Cu$_{2}$InPt$_{5}$ (Pbam) | r2SCAN meta-GGA | Pt 5d partial density of states at the Fermi level per eV per Pt atom 0.55 | Cu 3d partial density of states at the Fermi level per eV per Cu atom 0.24 | In 5s partial density of states at the Fermi level per eV per In atom 0.054 | In 5p partial density of states at the Fermi level per eV per In atom 0.29
Bi$_{3}$Tm$_{5}$ (Pnma) | r2SCAN+rVV10 | Tm 5d partial density of states at the Fermi level per eV per Tm atom 0.89 | Bi 6s partial density of states at the Fermi level per eV per Bi atom 0.007 | Bi 6p partial density of states at the Fermi level per eV per Bi atom 0.086
Ga$_{3}$La$_{2}$Pd (Fmmm) | r2SCAN meta-GGA | La 5d partial density of states at the Fermi level per eV per La atom 0.83 | La 4f partial density of states at the Fermi level per eV per La atom 0.095 | Pd 4d partial density of states at the Fermi level per eV per Pd atom 0.27 | Ga 4s partial density of states at the Fermi level per eV per Ga atom 0.022 | Ga 4p partial density of states at the Fermi level per eV per Ga atom 0.58
BaRuZn$_{3}$ (Imma) | r2SCAN meta-GGA | Ba 5d partial density of states at the Fermi level per eV per Ba atom 0.48 | Ru 4d partial density of states at the Fermi level per eV per Ru atom 0.40 | Zn 3d partial density of states at the Fermi level per eV per Zn atom 0.010
BIr$_{3}$Sc (Pm$\bar{3}$m) | r2SCAN meta-GGA | Sc 3d partial density of states at the Fermi level per eV per Sc atom 0.029 | Ir 5d partial density of states at the Fermi level per eV per Ir atom 0.67 | B 2p partial density of states at the Fermi level per eV per B atom 0.013
ZrCu6In6 (Immm) | r2SCAN meta-GGA | Zr 4d partial density of states at the Fermi level per eV per Zr atom 0.92 | Cu 3d partial density of states at the Fermi level per eV per Cu atom 0.059 | In 5s partial density of states at the Fermi level per eV per In atom 0.036 | In 5p partial density of states at the Fermi level per eV per In atom 0.22
Ga$_{4}$Mg$_{3}$Pd$_{2}$ (C2/m) | r2SCAN meta-GGA | Pd 4d partial density of states at the Fermi level per eV per Pd atom 0.16 | Ga 4s partial density of states at the Fermi level per eV per Ga atom 0.072 | Ga 4p partial density of states at the Fermi level per eV per Ga atom 0.44
Fe$_{6}$Ge$_{6}$Zr (P6/mmm) | r2SCAN meta-GGA | Zr 4d partial density of states at the Fermi level per eV per Zr atom 0.57 | Fe 3d partial density of states at the Fermi level per eV per Fe atom 0.21 | Ge 4s partial density of states at the Fermi level per eV per Ge atom 0.012 | Ge 4p partial density of states at the Fermi level per eV per Ge atom 0.077
Na$_{5}$O$_{12}$Os$_{3}$ (P31m) | r2SCAN meta-GGA | Os 5d partial density of states at the Fermi level per eV per Os atom 0.68 | O 2p partial density of states at the Fermi level per eV per O atom 0.12
Ca$_{7}$Y (Fm$\bar{3}$m) | r2SCAN meta-GGA | Ca 3d partial density of states at the Fermi level per eV per Ca atom 0.44 | Y 4d partial density of states at the Fermi level per eV per Y atom 1.20
CaYIn2 (Fm-3m) | r2SCAN meta-GGA | Ca 3d partial density of states at the Fermi level per eV per Ca atom 0.34 | Y 4d partial density of states at the Fermi level per eV per Y atom 0.68 | In 5s partial density of states at the Fermi level per eV per In atom 0.064 | In 5p partial density of states at the Fermi level per eV per In atom 0.35
Ir$_{4}$Sn$_{3}$Sr$_{2}$Zn (P$\bar{4}$m2) | r2SCAN meta-GGA | Sr 4d partial density of states at the Fermi level per eV per Sr atom 0.29 | Ir 5d partial density of states at the Fermi level per eV per Ir atom 0.38 | Zn 3d partial density of states at the Fermi level per eV per Zn atom 0.011 | Sn 5s partial density of states at the Fermi level per eV per Sn atom 0.060 | Sn 5p partial density of states at the Fermi level per eV per Sn atom 0.29
F$_{8}$NaNp$_{2}$ (P$\bar{1}$) | r2SCAN+U | Np 6d partial density of states at the Fermi level per eV per Np atom 0.021 | Np 5f partial density of states at the Fermi level per eV per Np atom 3.67 | F 2p partial density of states at the Fermi level per eV per F atom 0.054
Ta2FePt9 (P4/mmm) | r2SCAN meta-GGA | Ta 5d partial density of states at the Fermi level per eV per Ta atom 0.21 | Fe 3d partial density of states at the Fermi level per eV per Fe atom 0.41 | Pt 5d partial density of states at the Fermi level per eV per Pt atom 0.074
L12 NbRu$_{3}$ | r2SCAN meta-GGA | Nb 4d partial density of states at the Fermi level per eV per Nb atom 0.60 | Ru 4d partial density of states at the Fermi level per eV per Ru atom 1.02
CePdSn (Pnma) | r2SCAN meta-GGA | Ce 5d partial density of states at the Fermi level per eV per Ce atom 0.68 | Ce 4f partial density of states at the Fermi level per eV per Ce atom 0.72 | Pd 4d partial density of states at the Fermi level per eV per Pd atom 0.26 | Sn 5s partial density of states at the Fermi level per eV per Sn atom 0.028 | Sn 5p partial density of states at the Fermi level per eV per Sn atom 0.69
Cu$_{2}$Ga$_{2}$ScZn$_{2}$ (C2/m) | r2SCAN meta-GGA | Sc 3d partial density of states at the Fermi level per eV per Sc atom 0.66 | Cu 3d partial density of states at the Fermi level per eV per Cu atom 0.069 | Zn 3d partial density of states at the Fermi level per eV per Zn atom 0.010 | Ga 4s partial density of states at the Fermi level per eV per Ga atom 0.023 | Ga 4p partial density of states at the Fermi level per eV per Ga atom 0.33
ErNiGe2 (Immm) | r2SCAN meta-GGA | Er 5d partial density of states at the Fermi level per eV per Er atom 0.45 | Ni 3d partial density of states at the Fermi level per eV per Ni atom 0.36 | Ge 4s partial density of states at the Fermi level per eV per Ge atom 0.034 | Ge 4p partial density of states at the Fermi level per eV per Ge atom 0.22
HfMnRhZr (P4mm) | r2SCAN meta-GGA | Hf 5d partial density of states at the Fermi level per eV per Hf atom 0.16 | Zr 4d partial density of states at the Fermi level per eV per Zr atom 0.18 | Mn 3d partial density of states at the Fermi level per eV per Mn atom 0.16 | Rh 4d partial density of states at the Fermi level per eV per Rh atom 0.19
IrMg$_{4}$RhSi$_{2}$ (P$\bar{6}$m2) | r2SCAN meta-GGA | Rh 4d partial density of states at the Fermi level per eV per Rh atom 0.24 | Ir 5d partial density of states at the Fermi level per eV per Ir atom 0.23 | Si 3p partial density of states at the Fermi level per eV per Si atom 0.30
ScFe3B4 (Cmcm) | r2SCAN meta-GGA | Sc 3d partial density of states at the Fermi level per eV per Sc atom 0.12 | Fe 3d partial density of states at the Fermi level per eV per Fe atom 0.59 | B 2p partial density of states at the Fermi level per eV per B atom 0.081
Ge$_{5}$SbTe$_{7}$ (Cm) | r2SCAN+rVV10 | Ge 4s partial density of states at the Fermi level per eV per Ge atom 0.21 | Ge 4p partial density of states at the Fermi level per eV per Ge atom 0.10 | Sb 5s partial density of states at the Fermi level per eV per Sb atom 0.032 | Sb 5p partial density of states at the Fermi level per eV per Sb atom 0.13 | Te 5s partial density of states at the Fermi level per eV per Te atom 0.011 | Te 5p partial density of states at the Fermi level per eV per Te atom 0.50
Ga$_{2}$Pt$_{9}$Ta (P4/mmm) | r2SCAN meta-GGA | Ta 5d partial density of states at the Fermi level per eV per Ta atom 0.095 | Pt 5d partial density of states at the Fermi level per eV per Pt atom 0.47 | Ga 4s partial density of states at the Fermi level per eV per Ga atom 0.037 | Ga 4p partial density of states at the Fermi level per eV per Ga atom 0.089
Y3Al2Sn2 (Immm) | r2SCAN meta-GGA | Y 4d partial density of states at the Fermi level per eV per Y atom 1.01 | Al 3p partial density of states at the Fermi level per eV per Al atom 0.25 | Sn 5s partial density of states at the Fermi level per eV per Sn atom 0.009 | Sn 5p partial density of states at the Fermi level per eV per Sn atom 0.16
AuPdTi$_{6}$ (Pm$\bar{3}$) | r2SCAN meta-GGA | Ti 3d partial density of states at the Fermi level per eV per Ti atom 0.90 | Pd 4d partial density of states at the Fermi level per eV per Pd atom 0.16 | Au 5d partial density of states at the Fermi level per eV per Au atom 0.074
Ge$_{2}$Ni$_{9}$Sn (P4/mmm) | r2SCAN meta-GGA | Ni 3d partial density of states at the Fermi level per eV per Ni atom 0.57 | Sn 5s partial density of states at the Fermi level per eV per Sn atom 0.001 | Sn 5p partial density of states at the Fermi level per eV per Sn atom 0.067 | Ge 4s partial density of states at the Fermi level per eV per Ge atom 0.001 | Ge 4p partial density of states at the Fermi level per eV per Ge atom 0.067
AlGaHf$_{2}$Ni$_{4}$ (P$\bar{3}$m1) | r2SCAN meta-GGA | Hf 5d partial density of states at the Fermi level per eV per Hf atom 0.71 | Ni 3d partial density of states at the Fermi level per eV per Ni atom 0.36 | Ga 4s partial density of states at the Fermi level per eV per Ga atom 0.022 | Ga 4p partial density of states at the Fermi level per eV per Ga atom 0.55 | Al 3p partial density of states at the Fermi level per eV per Al atom 0.59
In$_{6}$LaSc$_{5}$ (Immm) | r2SCAN meta-GGA | La 5d partial density of states at the Fermi level per eV per La atom 0.78 | La 4f partial density of states at the Fermi level per eV per La atom 0.11 | Sc 3d partial density of states at the Fermi level per eV per Sc atom 0.83 | In 5s partial density of states at the Fermi level per eV per In atom 0.045 | In 5p partial density of states at the Fermi level per eV per In atom 0.17
S$_{2}$Sb$_{5}$Se$_{5}$ (C2/m) | r2SCAN+rVV10 | Sb 5s partial density of states at the Fermi level per eV per Sb atom 0.008 | Sb 5p partial density of states at the Fermi level per eV per Sb atom 0.31 | Se 4p partial density of states at the Fermi level per eV per Se atom 0.055 | S 3p partial density of states at the Fermi level per eV per S atom 0.061
BaGa$_{3}$Pt$_{2}$ (Cmcm) | r2SCAN meta-GGA | Ba 5d partial density of states at the Fermi level per eV per Ba atom 0.41 | Pt 5d partial density of states at the Fermi level per eV per Pt atom 0.29 | Ga 4s partial density of states at the Fermi level per eV per Ga atom 0.029 | Ga 4p partial density of states at the Fermi level per eV per Ga atom 0.33
Sc6BiAs2Te3 (C2/m) | r2SCAN meta-GGA | Sc 3d partial density of states at the Fermi level per eV per Sc atom 0.69 | Bi 6s partial density of states at the Fermi level per eV per Bi atom 0.005 | Bi 6p partial density of states at the Fermi level per eV per Bi atom 0.079 | As 4s partial density of states at the Fermi level per eV per As atom 0.003 | As 4p partial density of states at the Fermi level per eV per As atom 0.030 | Te 5s partial density of states at the Fermi level per eV per Te atom 0.002
Mn3Pd12Cu (P4/mmm) | r2SCAN meta-GGA | Mn 3d partial density of states at the Fermi level per eV per Mn atom 0.20 | Pd 4d partial density of states at the Fermi level per eV per Pd atom 0.94 | Cu 3d partial density of states at the Fermi level per eV per Cu atom 0.18